Q: What does PBE give for germanium disulfide (GeS2) in I-42d?
A: The total magnetic moment is 0.00 μB/formula unit.

Q: What does r2SCAN give for Ba5PtTl2 in Fmmm?
A: The total magnetic moment is 0.00 μB/formula unit.

Q: What does r2SCAN give for ScCoPdAl in F-43m (remark: other calculations of this phase find no net moment)?
A: The total magnetic moment is 1.01 μB/formula unit.

Q: What does r2SCAN give for FeNi3 in I4/mmm?
A: The total magnetic moment is 5.10 μB/formula unit.

Q: What does N12-SX give for MgInVCl6 in P312 (remark: another spin order may be lower)?
A: The total magnetic moment is 2.00 μB/formula unit.

Task: estimate the r2SCAN result for Sr2Lu2Mn4O11 in Cmmm (remark: another spin order may be lower).
Answer: total magnetic moment 16.00 μB/formula unit

Task: estimate the r2SCAN result for V6W3Zn in P4/mmm.
Answer: total magnetic moment 0.00 μB/formula unit

Q: What does r2SCAN give for K2LiCuSi4 in Ama2?
A: The total magnetic moment is 0.00 μB/formula unit.

Task: estimate the r2SCAN result for hafnium monoboride (HfB) in Cmcm.
Answer: total magnetic moment 0.00 μB/formula unit

Q: What does WC give for Ag2MnPbTe4 in I-42m (remark: another spin order may be lower)?
A: The total magnetic moment is 3.55 μB/formula unit.

Task: estimate the r2SCAN+rVV10 result for Cs2TiO2F2 in Cm.
Answer: total magnetic moment 0.00 μB/formula unit

Q: What does r2SCAN+U give for copper tungstate (CuWO4) in P2/c (remark: the magnetic order is undecided)?
A: The total magnetic moment is 1.00 μB/formula unit.

Q: What does vdW-DF-cx give for rutile vanadium dioxide in P42/mnm?
A: The total magnetic moment is 1.00 μB/formula unit.

Task: estimate the r2SCAN result for Hf3AlO in Cmcm.
Answer: total magnetic moment 0.00 μB/formula unit

Task: estimate the r2SCAN+U+rVV10 result for CrNbO5 in P4/nmm.
Answer: total magnetic moment 1.00 μB/formula unit

Task: estimate the HSE06 result for Nb3Fe2Pd in P4/mmm (remark: another spin order may be lower).
Answer: total magnetic moment 4.19 μB/formula unit